Simulation summary

HSE06 hybrid DFT predicts that YPd2Al (P6_3/mmc) (+1.12% shear, axes [11-20] and [1-100]) (remark: without LO-TO splitting) has a maximum zone-center phonon frequency (no LO-TO splitting) of 285 1/cm.
r2SCAN meta-GGA gives Ca2YIrO6 (P2_1/c) (remark: has imaginary modes; without LO-TO splitting) a maximum zone-center phonon frequency (no LO-TO splitting) of 743 1/cm.
GGA-PBEsol gives ScInAl2N4 (P-4m2) ((100) in-plane biaxial strain of -1.2%) (remark: without LO-TO splitting) a maximum zone-center phonon frequency (no LO-TO splitting) of 742 1/cm.
HSE06 hybrid DFT gives MgPdCuGa (F-43m) (remark: without LO-TO splitting) a maximum zone-center phonon frequency (no LO-TO splitting) of 277 1/cm.